Simulation summary

We ran MACE-MPA-0 (machine-learned potential) on Ti2GeSi3 (C2) and found that its volume of the conventional unit cell is 174.3 Å³ and its number of formula units Z is 2. When Rb3K2LiBi2 (R-3m) is calculated with hybrid DFT (HSE06), the volume of the conventional unit cell (hexagonal axes) is 1013 Å³ and the number of formula units Z is 3. We ran rVV10 on cytosine monohydrate (C<sub>4</sub>H<sub>7</sub>N<sub>3</sub>O<sub>2</sub>) (P2<sub>1</sub>/c) and found that its volume of the conventional unit cell (64 atoms) is 563.0 Å³. We ran DFT (r2SCAN) on Co<sub>8</sub>Ir (I4/mmm) and found that its cell volume V (18 atoms) is 204.7 Å³. We ran SevenNet-0 (machine-learned potential) on cubic Rb<sub>2</sub>Te and found that its unit cell volume is 639.1 Å³ and its number of atoms in the cell is 12. We ran DFT (PBEsol) on Mg<sub>2</sub>YTaO<sub>6</sub> (P4/mmm) and found that its unit cell volume (Z = 1) is 137.9 Å³. When BAl<sub>2</sub>N<sub>3</sub> (P3m1) is calculated with WC, the unit cell volume is 54.22 Å³, the number of atoms in the cell is 6 and the volume per atom is 9.036 Å³. We ran DFT (PBEsol) on Cu<sub>2</sub>C<sub>3</sub>S<sub>3</sub> (P-1) and found that its unit cell volume is 229.8 Å³, its number of formula units Z is 2 and its volume per atom is 14.37 Å³. We ran DFT (PBE) on BeZn<sub>2</sub>O<sub>3</sub> (Imm2) and found that its unit-cell volume (12 atoms) is 123.8 Å³ and its volume per atom is 10.32 Å³. We ran r²SCAN+rVV10 on CsTmCdTe<sub>3</sub> (Cmcm) and found that its unit cell volume is 870.7 Å³, its number of formula units Z is 4 and its volume per atom is 36.28 Å³. We ran DFT (PBE) on TiSi<sub>3</sub>O<sub>8</sub> (C2) and found that its volume of the unit cell is 418.1 Å³, its number of atoms in the cell is 24 and its volume per atom is 17.42 Å³. When ScGaAl<sub>2</sub>N<sub>4</sub> (P4/mmm) is calculated with SCAN, the unit-cell volume is 75.52 Å³ and the number of formula units Z is 1.